PBEsol gives Ba2TeO (space group P4/mmm) (remark: doubtful: the cell and its end members may not have kept one structure) an energy of mixing from BaO and BaTe in the Fm-3m structure of 532.9 meV/atom.